Formula & Symmetry & Method & Result \\
\hline
BaSr2 & Immm & r2SCAN & formation enthalpy 0.00 eV atom⁻¹ \\
Zn$_{4}$CoSc$_{5}$ & P4/mmm, #123 & r2SCAN & plasma frequency ω$_{p}$ 3.98 eV; root-mean-square Fermi velocity 4.15 ×10⁵ m/s; ρλ 13.6 ×10⁻¹⁶ Ω m²; lowest Drude plasma frequency 3.29 eV; ħω_p (max) 4.29 eV; ρλ along the most favorable axis 12.1 ×10⁻¹⁶ Ω m² \\